Calculated properties

| compound | symmetry | system | method | separation between the VBM and the conduction-band edge close to wave vector (0.38, 0.36, 1) [eV] |
|---|---|---|---|---|
| Sr0.25Ba0.75MoO4 | I41/a, tetragonal | substitutionally disordered alloy | HSE | 5.64 |